Simulation summary

Task: estimate the MACE-MPA-0+D3(BJ) (machine-learned potential) result for NbKSe3 (space group R3m).
Answer: unit cell volume (hexagonal axes) 399.0 Å³ and number of atoms in the cell 15

Q: What does LDA give for 2H delafossite GaCuO2?
A: The unit cell volume (8 atoms) is 84.94 Å³.